DFT results

LaSi2 on AlSb(110) was studied in DFT (r2SCAN), where its interface energy per unit area equals 0.13 J m-2.
Within SG4, RbTl3Si2Se6 in P1, triclinic (remark: doubtful: it includes the strain energy of another functional's geometry) is found to have a ΔH_mix relative to Tl2SiSe3 (P-1) and Rb2SiSe3 (P-1) of -4.537 meV atom⁻¹.
A Li-for-Zn substitution (Li_Zn) in SrNiCuZn in R3m, rhombohedral (1 in 8) was studied in DFT (r2SCAN), where its length of lattice vector a equals 4.190 Å, its c lattice constant equals 15.71 Å, its doped-site bond distance d_avg, averaged over the 6 nearest neighbours equals 2.453 Å and its relative change in volume per atom equals 0.192 %.
Within DFT (r2SCAN), Hf2Ni2Cu in Immm, orthorhombic is found to have an avg. Bader charge (Hf) of 1.47 e, an avg. Bader charge (Ni) of -1.20 e and an avg. Bader charge (Cu) of -0.53 e.